At the r2SCAN level, the (011) surface of LiNd2OsO6 (P21/c) (remark: may be polar) shows an E_surf of 1.24 J m-2.